DFT results

Q: What does r²SCAN shifted to the HSE06 gap give for LiS2 (P21/c)?
A: The principal refractive index at 589 nm (axis inclined 31° to c) is 2.18, the nb(589 nm) is 2.54 and the refractive index for 589 nm light polarised at an angle of 36° to the a-axis is 2.55.

Q: What does r²SCAN shifted to the HSE06 gap give for sodium alanate (Cmcm)?
A: The index of refraction along a at a wavelength of 589 nm is 1.64, the nb(589 nm) is 1.67 and the refractive index nc at 589 nm is 1.63.